At the r2SCAN+rVV10 level, F-43m GaN(110) on I4/m Ga2Te5(101) shows a work of separation W_sep of 0.788 J/m^2, a minimum distance across the interface d_min of 1.91 Å and an interfacial dipole of 0.154 eV. At the r2SCAN+rVV10 level, tetragonal MnIr(101) on a monoclinic La2Si2O7(001) substrate (remark: this method failed a lab check: work of separation) shows a work of separation W_sep of 1.35 J/m^2. At the r2SCAN+rVV10 level, Cd(0001) on MgSiN2(100) (β-NaFeO2 structure) (remark: this method failed its lab check) shows a work of separation W_sep of 1.16 J/m^2, a work of adhesion (lesser of the work of separation and twice the metal surface energy) of 0.92 J/m^2 and a contact angle of 0 °. According to r2SCAN+rVV10, rhombohedral Ba3W2O9(11-23) on an orthorhombic BiF3(101) substrate has a work of separation W_sep of 0.83 J/m^2, a minimum distance across the interface d_min of 2.12 Å and an interfacial dipole of -0.38 eV. At the r2SCAN+rVV10 level, emplectite BiCuS2(100) on a cubic SrF2(111) substrate shows a work of separation W_sep of 0.40 J/m^2, a minimum distance across the interface d_min of 2.61 Å and an interfacial dipole of 0.65 eV. According to r2SCAN+rVV10, hexagonal Zr(0001) on a hexagonal BN(0001) substrate (remark: this method failed a lab check: work of separation) has a work of separation W_sep of 0.720 J/m^2. At the r2SCAN+rVV10 level, zircon-type TbAsO4(100) on a tetragonal La2O2Te(101) substrate shows a work of separation W_sep of 0.63 J/m^2, a minimum distance across the interface d_min of 2.20 Å and an interfacial dipole of 1.64 eV. At the r2SCAN+rVV10 level, P-3m1 Ta2C(01-11) on F-43m ZnS(110) (remark: this method failed a lab check: work of separation) shows a work of separation W_sep of 1.69 J/m^2. At the r2SCAN+rVV10 level, cubic RuAl(100) on a B2 ErMg(100) substrate shows a work of separation W_sep of 4.60 J/m^2, a minimum distance across the interface d_min of 2.58 Å and a contact potential Vc of 1.53 eV. At the r2SCAN+rVV10 level, rhombohedral PdCoO2(01-12) on a cubic KZnF3(110) substrate (remark: this method failed a lab check: work of separation) shows a work of separation W_sep of 0.733 J/m^2. At the r2SCAN+rVV10 level, tetragonal Hf3Si2(110) on an orthorhombic Sr2Nb2O7(010) substrate (remark: this method failed a lab check: work of separation) shows a work of separation W_sep of 2.49 J/m^2. At the r2SCAN+rVV10 level, body-centered tetragonal In(101) on an orthorhombic Cu3Sn(100) substrate shows a work of separation W_sep of 1.42 J/m^2, a minimum distance across the interface d_min of 2.70 Å and a contact potential Vc of -0.90 eV. According to r2SCAN+rVV10, the Cr(110)/HfO2(110) (polar orthorhombic hafnia structure) interface (remark: this method failed a lab check: a work of adhesion's change between two substrates) has a work of separation W_sep of 2.26 J/m^2, a work of adhesion (lesser of the work of separation and twice the metal surface energy) of 2.26 J/m^2 and a contact angle of 106 °. At the r2SCAN+rVV10 level, trigonal HfSe2(0001) on a cubic CeO2(111) substrate shows a work of separation W_sep of 0.427 J/m^2, a minimum distance across the interface d_min of 3.41 Å and an interfacial dipole of -0.449 eV. At the r2SCAN+rVV10 level, Pm-3m TbHg(111) on P-3m1 PdTe2(0001) shows a work of separation W_sep of 2.37 J/m^2, a minimum distance across the interface d_min of 2.88 Å and a contact potential Vc of -2.05 eV. According to r2SCAN+rVV10, skutterudite IrAs3(110) on a cubic BaF2(110) substrate has a work of separation W_sep of 0.61 J/m^2, a minimum distance across the interface d_min of 2.19 Å and an interfacial dipole of 1.88 eV. At the r2SCAN+rVV10 level, cubic AgSbF6(100) on a cubic BaSnO3(100) substrate shows a work of separation W_sep of 0.970 J/m^2, a minimum distance across the interface d_min of 2.30 Å and an interfacial dipole of 0.622 eV. At the r2SCAN+rVV10 level, TiO2(110) (P4_2/mnm) on a cubic Li3Sb(110) substrate shows a work of separation W_sep of 1.48 J/m^2, a minimum distance across the interface d_min of 1.84 Å and an interfacial dipole of 0.558 eV. According to r2SCAN+rVV10, Fd-3m LaMg2(111) on R-3m B6O(0001) (remark: this method failed a lab check: work of separation) has a work of separation W_sep of 3.26 J/m^2. According to r2SCAN+rVV10, monoclinic Pb2O3(10-2) on an orthorhombic PbZrO3(011) substrate has a work of separation W_sep of 1.15 J/m^2, a minimum distance across the interface d_min of 2.15 Å and an interfacial dipole of -0.51 eV. At the r2SCAN+rVV10 level, cubic InP(111)B on a trigonal SrZn2P2(0001) substrate shows a work of separation W_sep of 1.17 J/m^2, a minimum distance across the interface d_min of 2.36 Å and an interfacial dipole of -0.390 eV. According to r2SCAN+rVV10, cubic PbSe(110) on a rhombohedral LaAlO3(11-20) substrate has a work of separation W_sep of 0.616 J/m^2, a minimum distance across the interface d_min of 2.47 Å and an interfacial dipole of -0.238 eV. At the r2SCAN+rVV10 level, body-centered tetragonal In(101) on a rhombohedral Bi4Se3(0001) substrate shows a work of separation W_sep of 0.534 J/m^2, a minimum distance across the interface d_min of 3.19 Å and a contact potential Vc of -0.433 eV. At the r2SCAN+rVV10 level, tetragonal ZnGeAs2(101) on an antifluorite Li2O(111) substrate shows a work of separation W_sep of 0.36 J/m^2, a minimum distance across the interface d_min of 1.97 Å and an interfacial dipole of 1.44 eV. According to r2SCAN+rVV10, NaCl-type ThGe(100) on a γ′-Cu3Al(021) substrate has a work of separation W_sep of 2.42 J/m^2, a minimum distance across the interface d_min of 2.38 Å and a contact potential Vc of -0.97 eV. At the r2SCAN+rVV10 level, C2/c Ba2ZnO3(010) on Imma Zn2SnO4(001) [spinel (100)] shows a work of separation W_sep of 1.72 J/m^2 and a minimum distance across the interface d_min of 1.89 Å. At the r2SCAN+rVV10 level, Ag(001) on BaO-ended BaZrO3(001) (cubic perovskite structure) (remark: this method failed a lab check: a work of adhesion's change between two substrates) shows a work of separation W_sep of 0.660 J/m^2, a work of adhesion (lesser of the work of separation and twice the metal surface energy) of 0.660 J/m^2 and a contact angle of 119 °. According to r2SCAN+rVV10, tetragonal Ta2Si(101) on a cubic LaMg(100) substrate has a work of separation W_sep of 2.64 J/m^2, a minimum distance across the interface d_min of 2.77 Å and a contact potential Vc of 1.52 eV. According to r2SCAN+rVV10, cubic GaP(100) on an orthorhombic Bi2TeO6(010) substrate has a work of separation W_sep of 2.12 J/m^2, a minimum distance across the interface d_min of 1.93 Å and an interfacial dipole of 0.77 eV. According to r2SCAN+rVV10, hexagonal Zr(10-10) on a HfO2(010) (Pbca) substrate, coincidence cell 3 (remark: this method failed a lab check: work of separation) has a work of separation W_sep of 2.58 J/m^2. According to r2SCAN+rVV10, hexagonal TaB2(10-11) on a hexagonal CdSe(0001)A substrate (remark: this method failed a lab check: work of separation) has a work of separation W_sep of 1.05 J/m^2. According to r2SCAN+rVV10, the Cu3Au(111)/TiSi2(111) (C49 structure) interface has a work of separation W_sep of 2.54 J/m^2, a work of adhesion (lesser of the work of separation and twice the metal surface energy) of 2.54 J/m^2, a contact angle of 56 ° and an interfacial separation of 1.66 Å.